Calculated properties

1. film of LaNb on ZrO2: r2SCAN (remark: a learned potential made the glass; this method failed a lab check: effective work function on HfO₂) effective gate work function φ_m,eff 3.564 eV